Simulation summary

a-SiN (atomic ratio Si:N = 42.9:57.1), lithium in an interstitial position (Li_i), mean over sites; HSE06 (remark: this method missed its lab check in oxides; a learned potential made the glass; only 1 of 6 sites gave a value); vertical level above valence band (charge 0 to +1): 1.46 eV; vertical level below conduction band (charge 0 to +1): 2.98 eV
amorphous Y2O3, interstitial Cu, mean over sites; HSE06 (remark: this method missed its lab check; a learned potential made the glass; only 1 of 5 sites gave a value); vertical level above valence band (charge +1 to 0): 5.18 eV; vertical level below conduction band (charge +1 to 0): 0.04 eV
a-O-W (25 at.% W, balance O), cerium substitutional on tungsten (CeW), mean over sites; HSE06 (remark: this method missed its lab check; a learned potential made the glass; only 3 of 6 sites gave a value); vertical level above valence band (charge -1 to -2): 3.12 eV; vertical level below conduction band (charge -1 to -2): 0.73 eV
a-O-La-Si (18.2 at.% La and 18.2 at.% Si, balance O), platinum in an interstitial position (Pt_i), mean over sites; HSE06 (remark: this method missed its lab check; a learned potential made the glass); vertical level above valence band (charge -1 to 0): 2.18 eV; vertical level below conduction band (charge -1 to 0): 3.65 eV
a-O-Zr (33.3 at.% Zr, balance O), calcium substitutional on zirconium (CaZr), mean over sites; HSE06 (remark: this method missed its lab check; a learned potential made the glass); vertical level above valence band (charge -1 to -2): 2.95 eV; vertical level below conduction band (charge -1 to -2): 2.26 eV
a-O-La-Hf (18.2 at.% La and 18.2 at.% Hf, balance O), hydrogen in an interstitial position (H_i), mean over sites; HSE06 (remark: this method missed its lab check; a learned potential made the glass; only 3 of 6 sites gave a value); vertical level above valence band (charge 0 to +1): 3.40 eV; vertical level below conduction band (charge 0 to +1): 1.95 eV
a-O-La (40 at.% La, balance O), gold in an interstitial position (Au_i), mean over sites; HSE06 (remark: this method missed its lab check; a learned potential made the glass; often inside a band); vertical level above valence band (charge +2 to +3): -0.06 eV; vertical level below conduction band (charge +2 to +3): 4.82 eV
amorphous LaAlO3, Ge on Al's site, mean over sites; HSE06 (remark: this method missed its lab check; a learned potential made the glass); vertical level above valence band (charge 0 to +1): 1.78 eV; vertical level below conduction band (charge 0 to +1): 3.48 eV; vertical level above valence band (charge 0 to -1): 4.95 eV; vertical level below conduction band (charge 0 to -1): 0.31 eV; vertical level above valence band (charge -1 to 0): 0.92 eV; vertical level below conduction band (charge -1 to 0): 4.34 eV